First-principles data

[DFT (r2SCAN)] double perovskite Ca2ScOsO6: bulk modulus B0 = 172 GPa
[DFT (r2SCAN)] MgRuZn3 [P2/m]: total magnetic moment per atom = 0.00 Bohr magnetons per atom
[DFT (r2SCAN)] Pt2AgB2 [I4/mmm]: wavelength at the reflectance minimum = 740 nm, dip reflectance = 41 %
[DFT (r2SCAN)] Sr3Pd2Zn4 [C2/m]: optical absorption per unit volume of a small spherical particle in water between 400 and 700 nm = 29 μm²/μm³, optical absorption per unit volume of a small spherical particle in water between 700 and 1350 nm = 8.1 μm²/μm³
[r²SCAN+U+rVV10] Cu2FeBr4 [I-42m]: magnetic polarization J = 0.27 T
[DFT-PBEsol] moganite (silica) [C2/c]: ΔEf = -2.85 eV per atom; vs experimental value: SiO2 (low-temperature quartz, P3121): formation enthalpy -911.5 kJ/mol (298 K)
[hybrid DFT (HSE06)] NaLi3Be2S4 [Cm]: calculated VBM–CBM gap = 5.08 eV
[r²SCAN+rVV10 with HSE06 band edges] Cd3BeSe4 [P-43m], Se-site F: zero-phonon energy for electron capture at a centre of charge 0 = 1.19 eV, mean phonon energy Eph for capture of an electron by the 0 charge state = 21 meV, classical barrier for nonradiative electron capture in the 0 charge state = 0.03 eV
[DFT (r2SCAN)] Gd2CN2O2 [P-3m1], +1.5% biaxial strain in the (0001) plane: total magnetic moment per atom = 2.00 Bohr magnetons per atom
[DFT (r2SCAN)] MgTi2Ga2 [P4/mbm]: cell volume per atom = 16.9 Å^3/atom
[r²SCAN+rVV10] Sr2Sb2O2Te3 [C2/m]: B/G = 1.86, longitudinal sound velocity = 3.38 km s⁻¹, shear wave velocity = 1.89 km s⁻¹, mean acoustic wave velocity = 2.11 km s⁻¹, Debye temperature = 209 K, κL,min = 0.44 W/(m·K)
[DFT (r2SCAN)] Ca2ZnO3 [Pnma]: lowest zone-centre optic mode frequency (negative when imaginary) = 78.44 cm-1
[DFT (r2SCAN)] HfNi2Ga5 [I4/mmm]: optical absorption per unit volume of a small spherical particle in water between 400 and 700 nm = 12 μm²/μm³, optical absorption per unit volume of a small spherical particle in water between 700 and 1350 nm = 4.2 μm²/μm³
[hybrid DFT (HSE06)] Mn3Cr2Nb(PO4)6 [P1]: calculated VBM–CBM gap = 1.50 eV
[DFT (r2SCAN)] Cu0.5Ag1.5CdGeS4 [Pmn2_1], randomly mixed alloy: cell volume per atom = 22.1 Å^3/atom
[r²SCAN+rVV10] Ni4AuS8 [F-43m], Au-site In, substitution level 1/4: substitutional energy = -0.80 eV
[hybrid DFT (HSE06)] BaRuPtO6 [P312], (11-20) surface, 10.5 Å film: valence band maximum below the vacuum level = 6.14 eV
[DFT (r2SCAN)] Pt5Ga3 [Cmmm]: shear modulus μ = 52.0 GPa, elastic modulus = 144 GPa, negative ratio of transverse to axial strain = 0.39, mass per unit volume = 16.5 g/cc, bulk modulus = 212 GPa, universal anisotropy factor AU = 1.0
[DFT (r2SCAN)] TiPd5Cu2 [I4/mmm]: Cu quadrupolar coupling constant CQ (absolute value) = 0.990 MHz, maximum copper nuclear quadrupole resonance (NQR) frequency = 0.495 MHz
[r²SCANh] CsAg(NO3)2 [C2/m]: total magnetic moment per atom = 0.00 Bohr magnetons per atom
[r²SCAN+rVV10] PdVSe4 [C2/m]: V-site Vzz = 3.43 ×10²¹ V/m², asymmetry parameter of the electric field gradient at V = 0.78, V quadrupolar coupling constant CQ (absolute value) = 4.31 MHz, maximum vanadium nuclear quadrupole resonance (NQR) frequency = 0.862 MHz
[hybrid DFT (HSE06)] Eu2BiS4 [Pnma]: calculated energy gap for one spin direction = 2.44 eV
[DFT (r2SCAN)] CaMgAuAl [C2/m]: ε1 at 633 nm = -5.5, imaginary part of the dielectric function at 633 nm = 16
[hybrid DFT (HSE06)] ZrNbNO3 [P2_1], Zr-site Hf, substitution level 1/4: unit-cell edge length a = 5.059 angstrom, unit-cell parameter b = 5.086 angstrom, c = 5.282 angstrom, avg. dopant–NN distance (7 neighbors) = 2.158 angstrom, per-atom volume change ΔV/V0 = -0.152 %
[DFT (r2SCAN)] HoRhGe [Pnma]: wavelength at the reflectance minimum = 650 nm, dip reflectance = 42 %
[r²SCAN and HSE06] AgPdF6 [P-1]: εs = 5.9
[PET-OMAD-S (machine-learned potential)] L11 PtCu [R-3m], +3% equibiaxial strain in (11-20): cell volume per atom = 13.9 Å^3/atom
[DFT (r2SCAN)] TaNb5Sn2 [P4/mmm]: cell volume per atom = 18.8 Å^3/atom
[dielectric-dependent PBE0] InAs/amorphous Si0.1Hf0.9O2 interface (remark: a learned potential made the glass; this method failed its lab check): calculated insulator band gap = 6.479 eV
[r²SCAN with the coupling to phonons] HfZrN2 [R-3m]: linear specific heat coefficient at the r2SCAN level = 5.48 mJ/(mol K²)
[DFT (r2SCAN)] CuAuZn [I4mm]: density of states at the Fermi energy including spin-orbit interaction = 0.27 per eV per atom
[DFT (r2SCAN)] lithium zinc thiophosphate [I-4]: density-of-states mass of conduction electrons = 1.4 m₀, Nc at 300 K = 4.3e+19 cm⁻³, energy separation to the next conduction band = 0.96 eV, hole effective mass mh* = 1.2 m₀, effective hole mass for density of states calculations = 1.9 m₀, effective DOS Nv (T = 300 K) = 6.4e+19 cm⁻³